Within r2SCAN+rVV10, amorphous Ta$_{12}$Al$_{11.6}$Hf$_{9.7}$O$_{66.7}$ (remark: a learned potential made the glass; this method failed its lab check; its conductivities tend to be low) is found to have a Allen-Feldman thermal conductivity at 300 K of 0.761 W/(m K) and a thermal diffusivity at 300 K of 0.323 mm²/s.
Within r2SCAN+rVV10, amorphous Ta67Bi21Al6W6 oxide (remark: a learned potential made the glass; this method failed its lab check; its conductivities tend to be low) is found to have a Allen-Feldman thermal conductivity at 300 K of 0.607 W/(m K) and a thermal diffusivity at 300 K of 0.280 mm²/s.
amorphous Hf70Al22Zr8 oxide was studied in r2SCAN+rVV10 (remark: a learned potential made the glass; this method failed its lab check; its conductivities tend to be low), where its Allen-Feldman thermal conductivity at 300 K equals 0.821 W/(m K) and its thermal diffusivity at 300 K equals 0.325 mm²/s.
amorphous germanium-selenium-sulfur (40 at.% Ge, 28 at.% Se and 32 at.% S) was studied in r2SCAN+rVV10 (remark: a learned potential made the glass; this method failed its lab check; its conductivities tend to be low), where its Allen-Feldman thermal conductivity at 300 K equals 0.201 W/(m K) and its thermal diffusivity at 300 K equals 0.139 mm²/s.
Within r2SCAN+rVV10, amorphous Ge28Te60Se12 (remark: a learned potential made the glass; this method failed its lab check; its conductivities tend to be low) is found to have a Allen-Feldman thermal conductivity at 300 K of 0.128 W/(m K) and a thermal diffusivity at 300 K of 0.108 mm²/s.
Within r2SCAN+rVV10, amorphous SiN$_{0.087}$ (ρ = 2.439 g/cm³) (remark: a learned potential made the glass; this method failed its lab check; its conductivities tend to be low) is found to have a Allen-Feldman thermal conductivity at 300 K of 0.797 W/(m K) and a thermal diffusivity at 300 K of 0.454 mm²/s.
amorphous Sn$_{20.5}$In$_{15.4}$O$_{64.1}$ was studied in r2SCAN+rVV10 (remark: a learned potential made the glass; this method failed its lab check; its conductivities tend to be low), where its Allen-Feldman thermal conductivity at 300 K equals 0.792 W/(m K) and its thermal diffusivity at 300 K equals 0.325 mm²/s.
amorphous SiBN:H (29 at.% Si, 42 at.% B, 13 at.% N and 16 at.% H, ρ = 2.162 g/cm³) was studied in r2SCAN+rVV10 (remark: a learned potential made the glass; this method failed its lab check; its conductivities tend to be low), where its Allen-Feldman thermal conductivity at 300 K equals 0.763 W/(m K) and its thermal diffusivity at 300 K equals 0.385 mm²/s.
amorphous Hf88Al12 oxynitride with 50% N was studied in r2SCAN+rVV10 (remark: a learned potential made the glass; this method failed its lab check; its conductivities tend to be low), where its Allen-Feldman thermal conductivity at 300 K equals 0.803 W/(m K) and its thermal diffusivity at 300 K equals 0.328 mm²/s.
amorphous C52Si36H12 at 2.365 g/cm³ was studied in r2SCAN+rVV10 (remark: a learned potential made the glass; this method failed its lab check; its conductivities tend to be low), where its Allen-Feldman thermal conductivity at 300 K equals 1.05 W/(m K) and its thermal diffusivity at 300 K equals 0.552 mm²/s.
amorphous germanium-silicon-sulfur (48 at.% Ge, 16 at.% Si and 36 at.% S) was studied in r2SCAN+rVV10 (remark: a learned potential made the glass; this method failed its lab check; its conductivities tend to be low), where its Allen-Feldman thermal conductivity at 300 K equals 0.292 W/(m K) and its thermal diffusivity at 300 K equals 0.188 mm²/s.
Within r2SCAN+rVV10, amorphous SiC:H (32 at.% Si, 63 at.% C and 5 at.% H, ρ = 2.841 g/cm³) (remark: a learned potential made the glass; this method failed its lab check; its conductivities tend to be low) is found to have a Allen-Feldman thermal conductivity at 300 K of 1.27 W/(m K) and a thermal diffusivity at 300 K of 0.598 mm²/s.
amorphous Al57Si33Y10 oxide was studied in r2SCAN+rVV10 (remark: a learned potential made the glass; this method failed its lab check; its conductivities tend to be low), where its Allen-Feldman thermal conductivity at 300 K equals 1.09 W/(m K) and its thermal diffusivity at 300 K equals 0.507 mm²/s.
Within r2SCAN+rVV10, amorphous Ti$_{26.7}$Pb$_{9.9}$O$_{63.4}$ (remark: a learned potential made the glass; this method failed its lab check; its conductivities tend to be low) is found to have a Allen-Feldman thermal conductivity at 300 K of 0.847 W/(m K) and a thermal diffusivity at 300 K of 0.353 mm²/s.
Within r2SCAN+rVV10, amorphous Ti$_{20.8}$Zr$_{9.7}$Mg$_{4.2}$O$_{65.3}$ (remark: a learned potential made the glass; this method failed its lab check; its conductivities tend to be low) is found to have a Allen-Feldman thermal conductivity at 300 K of 1.15 W/(m K) and a thermal diffusivity at 300 K of 0.435 mm²/s.
Within r2SCAN+rVV10, amorphous Ge26Te49S25 (remark: a learned potential made the glass; this method failed its lab check; its conductivities tend to be low) is found to have a Allen-Feldman thermal conductivity at 300 K of 0.127 W/(m K) and a thermal diffusivity at 300 K of 0.105 mm²/s.
Within r2SCAN+rVV10, amorphous Si$_{27.4}$Y$_{4.1}$Al$_{3.7}$Mg$_{2.2}$O$_{50}$N$_{12.5}$ (remark: a learned potential made the glass; this method failed its lab check; its conductivities tend to be low) is found to have a Allen-Feldman thermal conductivity at 300 K of 0.983 W/(m K) and a thermal diffusivity at 300 K of 0.482 mm²/s.
amorphous Ti$_{12.2}$Ta$_{11.6}$Zr$_{7.5}$O$_{68.6}$ was studied in r2SCAN+rVV10 (remark: a learned potential made the glass; this method failed its lab check; its conductivities tend to be low), where its Allen-Feldman thermal conductivity at 300 K equals 0.860 W/(m K) and its thermal diffusivity at 300 K equals 0.355 mm²/s.
amorphous Bi$_{22.5}$Pb$_{11.9}$Al$_{8.1}$O$_{57.6}$ was studied in r2SCAN+rVV10 (remark: a learned potential made the glass; this method failed its lab check; its conductivities tend to be low), where its Allen-Feldman thermal conductivity at 300 K equals 0.425 W/(m K) and its thermal diffusivity at 300 K equals 0.224 mm²/s.
Within r2SCAN+rVV10, amorphous arsenic-antimony-selenium-sulfur (11 at.% As, 17 at.% Sb, 61 at.% Se and 11 at.% S) (remark: a learned potential made the glass; this method failed its lab check; its conductivities tend to be low) is found to have a Allen-Feldman thermal conductivity at 300 K of 0.149 W/(m K) and a thermal diffusivity at 300 K of 0.112 mm²/s.
amorphous La$_{30.5}$Sr$_{11.9}$O$_{57.6}$ was studied in r2SCAN+rVV10 (remark: a learned potential made the glass; this method failed its lab check; its conductivities tend to be low), where its Allen-Feldman thermal conductivity at 300 K equals 0.698 W/(m K) and its thermal diffusivity at 300 K equals 0.350 mm²/s.
Within r2SCAN+rVV10, amorphous germanium-arsenic-sulfur (8 at.% Ge, 12 at.% As and 80 at.% S) (remark: a learned potential made the glass; this method failed its lab check; its conductivities tend to be low) is found to have a Allen-Feldman thermal conductivity at 300 K of 0.157 W/(m K) and a thermal diffusivity at 300 K of 0.116 mm²/s.
Within r2SCAN+rVV10, amorphous B$_4$C (ρ = 1.972 g/cm³) (remark: a learned potential made the glass; this method failed its lab check; its conductivities tend to be low) is found to have a Allen-Feldman thermal conductivity at 300 K of 1.36 W/(m K) and a thermal diffusivity at 300 K of 0.607 mm²/s.
Within r2SCAN+rVV10, amorphous antimony-tellurium-selenium (49 at.% Sb, 29 at.% Te and 22 at.% Se) (remark: a learned potential made the glass; this method failed its lab check; its conductivities tend to be low) is found to have a Allen-Feldman thermal conductivity at 300 K of 0.170 W/(m K) and a thermal diffusivity at 300 K of 0.138 mm²/s.
Within r2SCAN+rVV10, amorphous Al$_{19.9}$Si$_{12.7}$Y$_{4.9}$O$_{62.5}$ (remark: a learned potential made the glass; this method failed its lab check; its conductivities tend to be low) is found to have a Allen-Feldman thermal conductivity at 300 K of 1.01 W/(m K) and a thermal diffusivity at 300 K of 0.470 mm²/s.
Within r2SCAN+rVV10, amorphous germanium-arsenic-antimony-tellurium (7 at.% Ge, 25 at.% As, 6 at.% Sb and 62 at.% Te) (remark: a learned potential made the glass; this method failed its lab check; its conductivities tend to be low) is found to have a Allen-Feldman thermal conductivity at 300 K of 0.135 W/(m K) and a thermal diffusivity at 300 K of 0.113 mm²/s.
Within r2SCAN+rVV10, amorphous Si$_{27.7}$Zr$_{5.7}$O$_{66.7}$ (remark: a learned potential made the glass; this method failed its lab check; its conductivities tend to be low) is found to have a Allen-Feldman thermal conductivity at 300 K of 0.828 W/(m K) and a thermal diffusivity at 300 K of 0.477 mm²/s.
Within r2SCAN+rVV10, amorphous Si$_{20.4}$Mg$_{16.3}$Li$_{4.1}$O$_{59.2}$ (remark: a learned potential made the glass; this method failed its lab check; its conductivities tend to be low) is found to have a Allen-Feldman thermal conductivity at 300 K of 1.05 W/(m K) and a thermal diffusivity at 300 K of 0.484 mm²/s.
Within r2SCAN+rVV10, amorphous Nb$_{12.2}$Si$_{11.6}$Ge$_{7.5}$O$_{68.7}$ (remark: a learned potential made the glass; the cells have voids; this method failed its lab check; its conductivities tend to be low) is found to have a Allen-Feldman thermal conductivity at 300 K of 0.628 W/(m K) and a thermal diffusivity at 300 K of 0.355 mm²/s.
amorphous Hf$_{18.1}$La$_{13.1}$Ti$_{4.3}$O$_{64.5}$ was studied in r2SCAN+rVV10 (remark: a learned potential made the glass; this method failed its lab check; its conductivities tend to be low), where its Allen-Feldman thermal conductivity at 300 K equals 0.768 W/(m K) and its thermal diffusivity at 300 K equals 0.329 mm²/s.
Within r2SCAN+rVV10, amorphous Al89Si11 oxynitride with 42% N (remark: a learned potential made the glass; this method failed its lab check; its conductivities tend to be low) is found to have a Allen-Feldman thermal conductivity at 300 K of 1.49 W/(m K) and a thermal diffusivity at 300 K of 0.632 mm²/s.